{"compound": "La2PdZnO6", "space_group": "R-3", "method": "SCAN+rVV10", "electron effective mass m* [m₀]": 1.43}
{"compound": "C8H14O6", "space_group": "P21", "method": "r2SCAN+rVV10", "electron effective mass m* [m₀]": 1.40}
{"compound": "B2CS", "space_group": "I-42d", "method": "DFT (PBEsol)", "electron effective mass m* [m₀]": 0.35}
{"compound": "Cs2PtBr2Cl2", "space_group": "Pmm2", "method": "r2SCAN+rVV10", "electron effective mass m* [m₀]": 0.99}